| Crystal | Space group | Case | Theory | Lowest optical phonon at the zone centre (negative if imaginary) [cm⁻¹] |
|---|---|---|---|---|
| Sn4S5 | I4/m | -1.2% biaxial strain in the (110) plane | PET-OMAD-S (machine-learned potential) | 67.94 |
| TaRhCo | P6_3/mmc | +3% biaxial strain in the (0001) plane, other dimensions held | HSE06 | 67.38 |